DFT results

- NaOH [P212121]: PBE shear modulus 12.5 GPa, Young's modulus 31 GPa